Simulation summary

formula  space group  method  remark  total magnetization per formula unit [Bohr magnetons]
Ti<sub>2</sub>FeNi<sub>9</sub>  P4/mmm, No. 123  optPBE-vdW  -  4.67
Hf2Mn2N  Cmmm  hybrid DFT (HSE06)  another spin order may be lower  7.03
MnPt15In4  P4/mmm  DFT (r2SCAN)  -  4.59
strontium cobalt tungstate (Sr2CoWO6)  No. 87  DFT (LDA)  not the ground state  3.0
half-Heusler ZrCoSb  F-43m, No. 216  DFT (PBE)  -  0.00
TiRuIrGa  F-43m  DFT (r2SCAN)  -  0.00
MgIrAs2Se6  P-31m  r2SCAN+rVV10  -  0.00
V<sub>3</sub>GaC<sub>2</sub>  P6<sub>3</sub>/mmc, No. 194  DFT (r2SCAN)  -  0.00
Cr<sub>2</sub>Rh<sub>9</sub>Pd  P4/mmm, No. 123  DFT (r2SCAN)  -  2.23
Mn<sub>3</sub>PtO  P-4m2, No. 115  TPSS  doubtful  0.00
FeWSi<sub>2</sub>  Amm2, No. 38  PW91  another spin order may be lower  0.91
KNaGe<sub>2</sub>O<sub>5</sub>  P2<sub>1</sub>/c, No. 14  r2SCANh  -  0.00
Fe<sub>2</sub>Ni  C2/m, No. 12  DFT (r2SCAN)  -  6.11
Ti5Hg2C3  R-3m  DFT (PBEsol)  -  0.00
EuVSi<sub>2</sub>O<sub>7</sub>  C2, No. 5  r2SCAN+U  -  8.00
Rb<sub>5</sub>Mn<sub>2</sub>O<sub>8</sub>(O<sub>2</sub>)<sub>2</sub>  P-1, No. 2  DFT (r2SCAN)  -  3.00
CaCrBr6  R-3  HSE12s  another spin order may be lower  2.0
Co<sub>5</sub>Ni  P2/m, No. 10  DFT (LDA)  another spin order may be lower  8.47
CaLaCu<sub>4</sub>  Imm2, No. 44  DFT (r2SCAN)  -  0.00
CaAuTiNbO<sub>6</sub>  R3, No. 146  DFT (r2SCAN)  -  0.00
CaNi<sub>2</sub>Pd  R-3m, No. 166  DFT (r2SCAN)  -  1.0
LuNi<sub>5</sub>Sn  Pnma, No. 62  DFT (PBE)  -  0.00
chalcopyrite copper gallium disulfide  I-42d, No. 122  HSE06+D3  -  0.00
Co<sub>2</sub>B (dicobalt boride)  I4/mcm, No. 140  MS-B86bl  -  2.51
Cs3Fe2Cl9  P63/mmc  r2SCAN+rVV10  -  0.00
GdCo5  P6/mmm  DFT (PBEsol)  -  13.82
Bi<sub>2</sub>CoTiO<sub>6</sub>  R3, No. 146  r2SCAN+U  -  0.00
Ba<sub>2</sub>Sb<sub>2</sub>P<sub>5</sub>Br  P2<sub>1</sub>/m, No. 11  r2SCAN+rVV10  -  0.00
EuPdSn<sub>2</sub>  Cmcm, No. 63  DFT (r2SCAN)  -  7.01
Mo<sub>2</sub>O<sub>5</sub>Cl<sub>2</sub>  P-1, No. 2  r2SCAN+U+rVV10  -  0.00
LuNiB<sub>4</sub>  Cmmm, No. 65  DFT (PBE)  -  0.00
Fe<sub>3</sub>O<sub>3</sub>(AsO<sub>4</sub>)  R3m, No. 160  DFT (r2SCAN)  -  0.00